Simulation summary

Zr<sub>5</sub>TiIr<sub>6</sub> in C2/m was studied in r2SCAN meta-GGA, where its resistivity times mean free path along worst axis equals 47.3 ×10⁻¹⁶ Ω m².